Calculated properties

* Sc₇Cl₁₀ (space group C2/m): r²SCAN electron count per formula unit in the interstitial region 0.52
* RhIr₂Al₄ (space group R3̄m): SevenNet-l3i5 (machine-learned potential) lowest zone-center optical phonon frequency (negative if imaginary) 75.95 cm^-1
* Al₃AsTe₃ (space group Cm): r2SCAN+rVV10 mean Bader atomic volume of aluminum 8.4 Å3, mean Bader atomic volume of arsenic 39.4 Å3, mean Bader atomic volume of tellurium 45.4 Å3
* CdI₂ (space group P3̄m1), 300 K: r2SCAN+rVV10 frequency below which phonons contribute 50% of κL in 100 nm grains 33 cm^-1, frequency below which phonons contribute 90% of κL in 100 nm grains 67 cm^-1
* HfTi2 (space group P-62m): r²SCAN interband part of Im ε(ω) at a photon energy of 3 eV 15, interband part of Im ε(ω) at a photon energy of 5 eV 7.6
* Bi₃RuO₇ (space group C222₁): HSE06 theoretical smallest valence-to-conduction band separation at the same k-point 1.11 eV
* BaLaSi₂ (space group Cmcm), (100) face, 11.4 Å thin film: PBEsol E_surf 1.02 J/m²
* RbRaF₆ (space group Pm3̄): vdW-DF-cx density of states N(E) averaged over approximately EF ± 0.2 eV 1.395 states/eV per atom
* Al3B2P3As2 (space group R3m), +1.5% biaxial strain in the (0001) plane, other dimensions held: OFR2 strain energy 5.141 meV/atom, mean in-plane stress σ∥ (positive = tensile) 3.094 GPa
* Ti₃Ni₂Pd (space group P4/mmm): r²SCAN Ti 3d partial density of states at the Fermi level per eV per Ti atom 0.89, Ni 3d partial density of states at the Fermi level per eV per Ni atom 0.54, Pd 4d partial density of states at the Fermi level per eV per Pd atom 0.27
* Ta₄Ni₃Te₁₆ (space group C2/m): r2SCAN+rVV10 Ni 3d partial density of states at the Fermi level per eV per Ni atom 0.17, Ta 5d partial density of states at the Fermi level per eV per Ta atom 0.32, Te 5s partial density of states at the Fermi level per eV per Te atom 0.006, Te 5p partial density of states at the Fermi level per eV per Te atom 0.19
* Ga4N3As (space group Cm): LDA density of states N(E) averaged over approximately EF ± 0.4 eV 0.063 states/eV per atom
* ScVFe₂ (space group P4/mmm): r²SCAN electronic density of states at the Fermi level N(EF) 0.81 per eV per atom
* Gd(SO₄)F (space group Pnma): r²SCAN average volume per atom 13.7 A^3/atom
* CoNi₃Ga₄ (space group I4/mmm): r²SCAN shear modulus 65.0 GPa, Young modulus 173 GPa, Poisson's ratio 0.33, ρ 8.93 g/cc, inverse volume compressibility 172 GPa, universal elastic anisotropy index 1.7
* Hf₂ZrNiPd₃As₄ (space group Pm): r2SCAN+SOC (remark: The undoped crystal's own electrons and holes change the coefficient by 10 μV/K or more up to 10²⁰ per cm³ at 300 K, up to 10²¹ at 600 K and up to 10²¹ at 900 K, and the second set's often at heavier doping and lower temperature too. Those values, of which some even have their sign reversed, hang on the overlap, and on giving electrons and holes the same relaxation time. r2SCAN can close a real gap. HSE06 gives these bands no gap) intrinsic conductivity per relaxation time σ/τ at 300 K along the least conductive axis 6.4 ×10¹⁸ per Ω m s, intrinsic conductivity per relaxation time σ/τ at 600 K along the least conductive axis 7.4 ×10¹⁸ per Ω m s, intrinsic conductivity per relaxation time σ/τ at 900 K along the least conductive axis 9.2 ×10¹⁸ per Ω m s
* Na₃BP₂ (space group P2₁/c): r²SCAN stiffness matrix element C46 3.1 GPa
* WMo₃Te₂S₆ (space group P6̄m2), 300 K: r2SCAN+rVV10 (remark: metallic, and in good metals electrons carry most of the heat; the lattice part leaves out scattering by electrons, so may be too high) lattice thermal conductivity 51 W/m·K, lattice thermal conductivity κ_pure of isotopically pure material 63 W/m·K, phonon thermal conductivity κph in grains of size 100 nm 20 W/m·K, lattice thermal diffusivity (D_lat) 28 mm²/s, isochoric heat capacity per unit volume 1.83 MJ/(m³ K), heat-capacity-weighted anharmonic phonon linewidth as a percentage of frequency 0.28
* Sc₃SiSe₂ (space group C2/c): r²SCAN ω_max 351 cm^-1, phonon band centre 196 cm^-1, Debye characteristic temperature from the first moment of the phonon spectrum 376 K, largest frequency gap in the phonon band structure 66 cm^-1, phonon zero-point energy EZP 36.4 meV/atom, cv at 298 K 0.429 kJ/(kg K)
* Mg₂SiTe₄ (space group Pnma): r2SCAN+rVV10 shifted to the HSE06 gap theoretical optical absorption onset relative to Eg 0.74 eV, direct absorption onset at α = 10 μm⁻¹ 2.87 eV, α_dir(589 nm) 0.15 per μm, η_max of an ideal 0.5 μm thick solar cell (direct transitions only) 11.2 %
* Rb₃TaTe₄ (space group I4̄3m): HSE06 theoretical smallest valence-to-conduction band separation at the same k-point 2.01 eV, theoretical band gap with SOC 1.85 eV, theoretical minimum direct band gap with spin-orbit coupling 1.85 eV
* AuGeP (space group C2): GW (G0W0@r2SCAN) theoretical smallest valence-to-conduction band separation at the same k-point 1.07 eV, Z_VBM 0.78, quasi-particle pole strength at the conduction band bottom 0.79, theoretical band gap with SOC 0.57 eV, theoretical minimum direct band gap with spin-orbit coupling 0.97 eV
* Ti₆SiSb₂ (space group P6̄2m): r²SCAN wavelength of the reflectance dip 480 nm, dip reflectivity R_dip 42 %
* Cd₂As₃I (space group C2/c): r2SCAN+rVV10 effective mass of electrons 0.29 m0